Task: estimate the vdW-DF-cx result for simple cubic bismuth.
Answer: volume of the unit cell (1 atom) 33.88 Å³ and volume per atom 33.88 Å³

Q: What does r²SCAN+rVV10 give for LiFeZr2O6 (R3)?
A: The volume of the unit cell (hexagonal axes, 30 atoms) is 341.7 Å³ and the volume per atom is 11.39 Å³.

Q: What does CHGNet 0.3.0 (machine-learned potential) give for In2GaScN4 (I-4)?
A: The volume of the unit cell is 234.2 Å³ and the number of formula units Z is 2.

Q: What does DFT (PBE) give for rubidium hexafluorostannate (P$\bar{3}$m1)?
A: The volume of the unit cell is 164.0 Å³ and the number of atoms in the cell is 9.